Calculations on PtPdGeSi (Pm) with GGA-PBE yield a unit cell volume (8 atoms) of 128.8 Å³.
With r2SCAN+D3(BJ), we obtain for Hf2TiSe2Te4 (C2/m) a unit cell volume (Z = 2) of 506.7 Å³.
With GGA-PBEsol, we obtain for RhAl (P3m1) a unit cell volume of 57.07 Å³, a number of formula units Z of 2 and a volume per atom of 14.27 Å³.
Calculations on AlNb3O6 (P6322) with r²SCAN yield a unit cell volume (20 atoms) of 219.2 Å³.